crystal & symmetry & case & functional & remark & lowest zone-center optical phonon frequency (negative if imaginary) [cm⁻¹] \\
\hline
NbTa₃O₅ & Cm & - & MACE-MPA-0 (machine-learned potential) & doubtful: it relaxed to a cell whose proportions differ from the given one's by over 8% & 92.61 \\
WP2 & Cmc21 & +2% biaxial strain in the (100) plane & DFT (r2SCAN) & - & 153.9 \\